Computed values

- BaCaCu₈Sb₄ in C2/m, No. 12: r2SCAN-L (remark: doubtful: it includes the strain energy of another functional's geometry) E_f -0.2 eV per atom
- Ca₂ScO₃Cl in P4/nmm, No. 129: GGA-PBEsol E_f -3.1 eV per atom
- Mg₂Al in P6₃/mmc, No. 194: r2SCAN meta-GGA E_f 0.1 eV per atom
- RhIn₂ in Fm-3m, No. 225: BEEF-vdW E_f -0.3 eV per atom
- In₅P₂As₂Sb in R3m, No. 160: r2SCAN meta-GGA E_f -0.3 eV per atom
- RbNpSbO6 in Imma: r2SCAN meta-GGA E_f -2.3 eV per atom
- Fe₅PtPdNi₃ in Amm2, No. 38: GGA-PBEsol E_f -0.1 eV per atom
- CsLiMgO₂ in C2/m, No. 12: PBEsol+D3 (remark: doubtful: it includes the strain energy of another functional's geometry) E_f -2.1 eV per atom
- ZrHf2NbN4 in P4/mmm: HSE06 hybrid DFT (remark: doubtful: it includes the strain energy of another functional's geometry) E_f -1.6 eV per atom
- PtAg in P-3m1, No. 164: PBEsol+SOC (remark: doubtful: it includes the strain energy of another functional's geometry) E_f 0.0 eV per atom
- In2Si3TeO12 in P2: HSE06 hybrid DFT E_f -2.1 eV per atom
- MnFe₂NiAl₄ in R-3m, No. 166: r2SCAN meta-GGA E_f -0.3 eV per atom
- MgFeRh in P4/nmm, No. 129: r2SCAN meta-GGA E_f -0.3 eV per atom
- spinel magnesium thiochromite: r2SCAN meta-GGA E_f -1.2 eV per atom
- cesium vanadium trioxide (CsVO₃) in Pbcm, No. 57: vdW-DF2 E_f -2.7 eV per atom
- Sn3GeS2Se6 in P3m1: TM (remark: doubtful: it includes the strain energy of another functional's geometry) E_f -0.4 eV per atom